Simulation summary

We ran r²SCAN, with faces that a learned potential relaxed and DFT didn't on Zn3Fe5Sb (I4/m) and found that its E_f (5 nm NP, from slabs relaxed by MLIP, not DFT) is 0.243 eV atom⁻¹.